monoclinic Y2Fe2CSi2 (C2/m) was studied in GGA-PBEsol, where its volume of the unit cell (Z = 2) equals 209.1 Å³.